DFT results

compound & symmetry & method & remark & net moment per formula unit [μB] \\
\hline
As$_{2}$FeAlO$_{6}$ & Pmm2, orthorhombic & vdW-DF-C09 & another spin order may be lower & 4.97 \\